1. monoclinic Ge1 Si1 Ti2 (P21/m), single manganese impurity atom: DFT (r2SCAN) heat of solution of Mn 0.34 eV, heat of solution of Mn at saturation 0.80 eV, change of volume by one atom of Mn -0.7 Å³